First-principles data

According to r²SCAN+U+rVV10 shifted to the HSE06 gap, CuFe₂Cl₈ (C2/m) has a refractive index along the b axis at 589 nm of 1.86, a n(589 nm) at 23° from c of 1.98 and a refractive index at 589 nm in a direction 30° from the a axis of 2.10. At the a learned potential level, amorphous Ge₂₂S₇₈ (at.%) shows a mass density ρm of 2.265 g/cm³, an atomic number density of 33.281 atoms/nm³ and a mean coordination number (MCN) of 2.445. At the r²SCAN+U level, CeU₂O₆ (Immm) shows a magnetization of 0.38 T and a DOS spin polarization at EF of 100 %. At the HSE06 level, a complex of Ga-site Mg and Ga-site Cd (Mg_{Ga}–Cd_{Ga}) in zinc blende GaP shows a magnetic moment (q = 0) of 0 Bohr magnetons, a magnetic moment (q = -1) of 1 Bohr magnetons and a magnetic moment (q = -2) of 0 Bohr magnetons. According to r2SCAN, rock-salt MgS (Fm-3m) (at 300 K) has a median heat-carrier MFP of 18 nm, a median group velocity of heat-carrying phonons of 4.0 km/s and a thermal-conductivity-weighted median phonon lifetime of 4.8 ps. According to r²SCAN+rVV10, Cs2TiI4Cl2 (C2/m) has a volume of 37 A^3/atom. At the r2SCAN level, the (100) surface of Cs2NiBr5 (I4mm) (15.0 Å film) shows a magnetic moment of 0.1 μ_B/atom. At the r²SCAN+U level, YMnGeO₅ (P1̄) shows a valence-band separation Ev1 − Ev2 within the VBM spin channel of 0.10 eV. At the PBEsol+DMFT level, TaFeGe (P6̄2m) shows a maximum long-time d-shell magnetic moment in the paramagnetic phase of 0.614 Bohr magnetons, a maximum instantaneous local moment of a d shell of 1.850 Bohr magnetons and a quasiparticle mass renormalization of 1.611. According to r2SCAN, Sc6CoBi2 (P-62m) has a free-carrier plasma energy without interband screening of 1.90 eV, a smallest eigenvalue of the unscreened plasma frequency tensor of 1.45 eV, a lowest plasmon energy of 14.19 eV, a solar absorptance at zero transmittance of 52 %, a light transmittance τv of a 10 nm layer of 32 % and a width of the hyperbolic region of 0.00 eV. At the PBEsol level, SnSi₇ (I4̄2m) (at 2 GPa) shows a lowest Γ-point phonon frequency excluding acoustic modes (imaginary reported as negative) of 95.61 1/cm, a κl,avg (300 K) of 33.13 W/mK, a phonon thermal conductivity perpendicular to the c-axis at 300 K of 35.18 W/mK, a c-axis κ_lat at 300 K of 29.04 W/mK and a κl,avg (300 K, no isotope scattering) of 35.51 W/mK. At the r²SCAN+rVV10 level, Rb₆InP₃ (P1) shows a ΔEf of -0.5 eV/atom. According to r²SCAN+rVV10 with HSE06 band edges, I4/mmm Bi2O2Se(103) on Ia-3 AgSbF6(110) has a valence band step from the substrate to the film of 1.65 eV. At the a learned potential (on structures that it relaxed and DFT didn't) level, Na₆MgCl₈ Suzuki phase (ion: Na, by: vacancy, directions: 1) shows a diffusion barrier of sodium vacancies along the easiest route, computed with a machine-learning force field (MLFF) of 0.42 eV. According to r2SCAN, Sr2LaAu6 (P6/mmm) has a ΔEf of -0.8 eV/atom. At the r²SCANh level, AlBO3 (P21/c) shows a calculated min. direct gap of 8.25 eV, a D_calc of 3.72 g/cm³ and an energy above the convex hull of competing phases of 39 meV/atom.